DFT results

compound	symmetry	method	bulk modulus [GPa]
TiCuZn₆	P4/mmm, No. 123	DFT-r2SCAN	112
Y₂AuN	Cmcm, No. 63	DFT-r2SCAN	111
Zr9Mo4Fe	P63/mmc	DFT-r2SCAN	119
C₆H₈Cu₂I₂N₂	P1̄, No. 2	r2SCAN+rVV10	14.7
YbIr3B2	P6/mmm	DFT-r2SCAN	254
MgCoGe	P4/nmm, No. 129	DFT-r2SCAN	89.3
Y3Co2B2N3	I4/mmm	DFT-r2SCAN	199
Ta₃CoN	P1̄, No. 2	DFT-r2SCAN	256
BaTa₂O₃(AsO₄)₂	R3̄m, No. 166	DFT-r2SCAN	76.3
Ba₃As₂O	Pbam, No. 55	r2SCAN+rVV10	38.5
AgInSeS	Cc, No. 9	r2SCAN+rVV10	51.1
Co3Sn5Ge	C2/m	DFT-r2SCAN	84.7
Li2(N2H4)(BH4)2	P212121	r2SCAN+rVV10	15.2
ScNiPt₄Ga₂	P4/mmm, No. 123	DFT-r2SCAN	195
Tl2Zn(SO4)2·6H2O	P21/c	DFT-r2SCAN	28.4
Ca₂Fe₃O₈	P1̄, No. 2	r2SCAN+U	122
AgIn(SeO₄)₂	C2/m, No. 12	DFT-r2SCAN	28.8
Hf2O(AsO4)2	C2/m	DFT-r2SCAN	65.5
Sr3W2O9	C2/c	DFT-r2SCAN	106
Y2ScMg6	P6/mmm	DFT-r2SCAN	41.1